First-principles data

Q: What does r2SCAN + spin-orbit coupling give for LaPdBi (F-43m)?
A: The VB split-off energy is 0.87 eV, the valence-band spin splitting is 0.00 meV and the SOC-induced conduction-band spin splitting is 34 meV.

Task: estimate the r2SCAN+rVV10 result for K2NaCaCl5 (Cmc21).
Answer: electron effective mass along a 0.42 m_e, me* along c 0.57 m_e and electron effective mass along b 0.58 m_e

Task: estimate the r2SCAN result for bismuth dissolved at low concentration in Zr3Te (I-4) (remark: it replaces Te; with a chemical potential of -2.31 eV for the replaced atom).
Answer: solution energy E_sol (elemental solute reference) -1.29 eV

Q: What does r2SCAN+rVV10 with HSE06 band edges give for hexagonal MoS2(0001) covered by trigonal SrZn2As2(0001)?
A: The VBM of the film relative to the substrate is 1.06 eV and the CBM of the film relative to the substrate is 0.70 eV.